Calculated properties

compound & space group & system & method & result \\
\hline
cubic BaKP & F$\bar{4}$3m & -1.2% (110) biaxial strain & PET-MAD-S 1.6 (machine-learned potential) & strain energy 1.488 meV per atom; mean in-plane stress σ$_{∥}$ (positive = tensile) -0.538 GPa \\
triclinic AlGa$_{3}$S$_{2}$Se$_{4}$ & P1 & - & DFT-r2SCAN & volume 24.3 Å³ per atom \\